Computed values

compound & symmetry & functional & result \\
\hline
iridium vanadium oxide (Ir2VO7) & No. 14 & r2SCAN+rVV10 & unit cell volume (40 atoms) 415.2 Å³ \\
cesium tin bismuth bromide (CsSnBiBr6) & No. 163 & GGA-PBEsol & unit cell volume 769.6 Å³; number of formula units Z 2 \\
Ga5BN5P & No. 8 & GGA-PBEsol & unit cell volume (Z = 2) 277.9 Å³ \\
MoSeTe & No. 12 & r2SCAN+rVV10 & unit cell volume 282.0 Å³; number of formula units Z 4; volume per atom 23.50 Å³ \\
Sn2Ge2Si3 & No. 160 & GGA-PBEsol & unit cell volume (hexagonal axes) 1034 Å³; number of atoms in the cell 42; volume per atom 24.63 Å³ \\
Cd2HgSeTe2 & No. 156 & Stillinger-Weber (force field) & unit cell volume 190.2 Å³; number of formula units Z 1; volume per atom 31.70 Å³ \\
Hg2GeO4 & No. 62 & HSE06 & unit cell volume 484.7 Å³; number of atoms in the cell 28 \\
europium iridium silicide (EuIr2Si2) & No. 139 & AM05 & unit cell volume (10 atoms) 165.9 Å³ \\